Simulation summary

r²SCAN gives NiIrSn4 in P4/mmm an imaginary part of the interband dielectric function at 0.5 eV of 44, an imaginary part of the interband dielectric function at 0.75 eV of 30, an imaginary part of the interband dielectric function at 1 eV of 25, an imaginary part of the interband dielectric function at 1.25 eV of 25, an imaginary part of the interband dielectric function at 1.5 eV of 20 and an imaginary part of the interband dielectric function at 2 eV of 19.

r²SCAN predicts that HfTiFeIr in F-43m has an imaginary part of the interband dielectric function at 0.5 eV of 48, an imaginary part of the interband dielectric function at 0.75 eV of 36, an imaginary part of the interband dielectric function at 1 eV of 37, an imaginary part of the interband dielectric function at 1.25 eV of 36, an imaginary part of the interband dielectric function at 1.5 eV of 30 and an imaginary part of the interband dielectric function at 2 eV of 24.

r²SCAN predicts that HfTi2Si in Cmcm has an imaginary part of the interband dielectric function at 3 eV of 14 and an imaginary part of the interband dielectric function at 5 eV of 7.6.

r²SCAN gives Nb2IrB2 in P4/mbm an imaginary part of the interband dielectric function at 3 eV of 21 and an imaginary part of the interband dielectric function at 5 eV of 13.

r²SCAN gives NbIrGa in P-62m an imaginary part of the interband dielectric function at 3 eV of 20 and an imaginary part of the interband dielectric function at 5 eV of 18.

r²SCAN predicts that Y2MgCo2 in P4/mbm has an imaginary part of the interband dielectric function at 3 eV of 12 and an imaginary part of the interband dielectric function at 5 eV of 3.6.

r²SCAN gives TaZn2 in P63/mmc an imaginary part of the interband dielectric function at 3 eV of 12 and an imaginary part of the interband dielectric function at 5 eV of 9.3.

r²SCAN gives La2Pd3Ge5 in Ibam an imaginary part of the interband dielectric function at 3 eV of 13 and an imaginary part of the interband dielectric function at 5 eV of 8.8.

r²SCAN predicts that TiVPt2 in P4/mmm has an imaginary part of the interband dielectric function at 0.5 eV of 37, an imaginary part of the interband dielectric function at 0.75 eV of 39, an imaginary part of the interband dielectric function at 1 eV of 34, an imaginary part of the interband dielectric function at 1.25 eV of 38, an imaginary part of the interband dielectric function at 1.5 eV of 45 and an imaginary part of the interband dielectric function at 2 eV of 33.

r²SCAN gives ZrCo2Ga5 in I4/mmm an imaginary part of the interband dielectric function at 0.5 eV of 38, an imaginary part of the interband dielectric function at 0.75 eV of 36, an imaginary part of the interband dielectric function at 1 eV of 29, an imaginary part of the interband dielectric function at 1.25 eV of 26, an imaginary part of the interband dielectric function at 1.5 eV of 22 and an imaginary part of the interband dielectric function at 2 eV of 20.

r²SCAN predicts that Sc4NSe2S in P2/m has an imaginary part of the interband dielectric function at 3 eV of 4.4 and an imaginary part of the interband dielectric function at 5 eV of 8.0.

r²SCAN gives Li2YIn in Fm-3m an imaginary part of the interband dielectric function at 0.5 eV of 22, an imaginary part of the interband dielectric function at 0.75 eV of 23, an imaginary part of the interband dielectric function at 1 eV of 23, an imaginary part of the interband dielectric function at 1.25 eV of 18, an imaginary part of the interband dielectric function at 1.5 eV of 16 and an imaginary part of the interband dielectric function at 2 eV of 14.

r²SCAN+rVV10 predicts that Pt2Te3 in R-3m has an imaginary part of the interband dielectric function at 0.5 eV of 67, an imaginary part of the interband dielectric function at 0.75 eV of 59, an imaginary part of the interband dielectric function at 1 eV of 59, an imaginary part of the interband dielectric function at 1.25 eV of 44, an imaginary part of the interband dielectric function at 1.5 eV of 34 and an imaginary part of the interband dielectric function at 2 eV of 28.

r²SCAN gives Mn2Ni3Si in P63/mmc an imaginary part of the interband dielectric function at 0.5 eV of 66, an imaginary part of the interband dielectric function at 0.75 eV of 49, an imaginary part of the interband dielectric function at 1 eV of 39, an imaginary part of the interband dielectric function at 1.25 eV of 42, an imaginary part of the interband dielectric function at 1.5 eV of 39 and an imaginary part of the interband dielectric function at 2 eV of 19.

r²SCAN predicts that La3Rh4Ge2 in C2/m has an imaginary part of the interband dielectric function at 0.5 eV of 41, an imaginary part of the interband dielectric function at 0.75 eV of 33, an imaginary part of the interband dielectric function at 1 eV of 27, an imaginary part of the interband dielectric function at 1.25 eV of 28, an imaginary part of the interband dielectric function at 1.5 eV of 28 and an imaginary part of the interband dielectric function at 2 eV of 22.

r²SCAN gives Mn6FePt in P4/mmm an imaginary part of the interband dielectric function at 0.5 eV of 31, an imaginary part of the interband dielectric function at 0.75 eV of 30, an imaginary part of the interband dielectric function at 1 eV of 26, an imaginary part of the interband dielectric function at 1.25 eV of 26, an imaginary part of the interband dielectric function at 1.5 eV of 27 and an imaginary part of the interband dielectric function at 2 eV of 21.

r²SCAN gives Hf2SnP in R3m an imaginary part of the interband dielectric function at 3 eV of 17 and an imaginary part of the interband dielectric function at 5 eV of 10.

r²SCAN gives Ba3Ir4Sn4 in I-43m an imaginary part of the interband dielectric function at 3 eV of 14 and an imaginary part of the interband dielectric function at 5 eV of 6.1.

r²SCAN predicts that Sc4Pd2AuGa in R-3m has an imaginary part of the interband dielectric function at 0.5 eV of 86, an imaginary part of the interband dielectric function at 0.75 eV of 36, an imaginary part of the interband dielectric function at 1 eV of 16, an imaginary part of the interband dielectric function at 1.25 eV of 9.7, an imaginary part of the interband dielectric function at 1.5 eV of 7.5 and an imaginary part of the interband dielectric function at 2 eV of 7.7.

r²SCAN gives Ba2Pd4AgGa3 in P-4m2 an imaginary part of the interband dielectric function at 3 eV of 8.2 and an imaginary part of the interband dielectric function at 5 eV of 4.4.

r²SCAN gives LiDyGe in P-62m an imaginary part of the interband dielectric function at 3 eV of 15 and an imaginary part of the interband dielectric function at 5 eV of 6.2.

r²SCAN gives Sc4Ru2Cu in R-3m an imaginary part of the interband dielectric function at 3 eV of 13 and an imaginary part of the interband dielectric function at 5 eV of 11.

r²SCAN predicts that Ti4Ni2As3 in Amm2 has an imaginary part of the interband dielectric function at 0.5 eV of 66, an imaginary part of the interband dielectric function at 0.75 eV of 40, an imaginary part of the interband dielectric function at 1 eV of 40, an imaginary part of the interband dielectric function at 1.25 eV of 36, an imaginary part of the interband dielectric function at 1.5 eV of 26 and an imaginary part of the interband dielectric function at 2 eV of 18.

r²SCAN gives Hf2Pd5Pt in Pbam an imaginary part of the interband dielectric function at 3 eV of 30 and an imaginary part of the interband dielectric function at 5 eV of 8.9.

r²SCAN gives Y6InP2Se3 in C2/m an imaginary part of the interband dielectric function at 3 eV of 7.2 and an imaginary part of the interband dielectric function at 5 eV of 7.1.

r²SCAN predicts that Mo2AlC MAX phase has an imaginary part of the interband dielectric function at 0.5 eV of 31, an imaginary part of the interband dielectric function at 0.75 eV of 18, an imaginary part of the interband dielectric function at 1 eV of 22, an imaginary part of the interband dielectric function at 1.25 eV of 30, an imaginary part of the interband dielectric function at 1.5 eV of 27 and an imaginary part of the interband dielectric function at 2 eV of 14.

r²SCAN+rVV10 gives Ag2AuAsTe4 in P2/m an imaginary part of the interband dielectric function at 3 eV of 11 and an imaginary part of the interband dielectric function at 5 eV of 4.6.

r²SCAN gives Nb2Pd5Pt5 in C2/m an imaginary part of the interband dielectric function at 3 eV of 25 and an imaginary part of the interband dielectric function at 5 eV of 6.5.

r²SCAN predicts that Sc4Ni3Pt2 in C2/m has an imaginary part of the interband dielectric function at 0.5 eV of 81, an imaginary part of the interband dielectric function at 0.75 eV of 46, an imaginary part of the interband dielectric function at 1 eV of 27, an imaginary part of the interband dielectric function at 1.25 eV of 20, an imaginary part of the interband dielectric function at 1.5 eV of 18 and an imaginary part of the interband dielectric function at 2 eV of 15.

r²SCAN gives Fe3B4 in Immm an imaginary part of the interband dielectric function at 3 eV of 13 and an imaginary part of the interband dielectric function at 5 eV of 10.

r²SCAN+rVV10 predicts that Y4AsTe3 in Cmmm has an imaginary part of the interband dielectric function at 0.5 eV of 31, an imaginary part of the interband dielectric function at 0.75 eV of 18, an imaginary part of the interband dielectric function at 1 eV of 21, an imaginary part of the interband dielectric function at 1.25 eV of 10, an imaginary part of the interband dielectric function at 1.5 eV of 5.8 and an imaginary part of the interband dielectric function at 2 eV of 3.7.

r²SCAN gives TiW2AlC2 in P63/mmc an imaginary part of the interband dielectric function at 3 eV of 16 and an imaginary part of the interband dielectric function at 5 eV of 14.